DFT results

* MnRuPtGa intermetallic (#160): PBEsol total magnetic moment 0.00 μB/formula unit
* FeVO3 (iron vanadium oxide) (#12): r2SCAN net moment per formula unit 3.0 μB
* Nb2Mo4PdHg5C4 (#164): r2SCAN total magnetic moment 0.00 μB/formula unit
* Co5PdNi6 intermetallic (#65): HSE06 total spin moment per formula unit 15.09 μB
* Co3SnO8 (cobalt tin oxide) (#186): r2SCAN+U net magnetic moment 3.0 μB per formula unit
* MgHfTi intermetallic (#129): r2SCAN net magnetic moment 0.00 μB per formula unit
* PbCl4 (lead chloride) (#14): PBE net moment 0.00 μB/formula unit
* TiV4Ag intermetallic (#129): r2SCAN total spin moment 0.00 μB per formula unit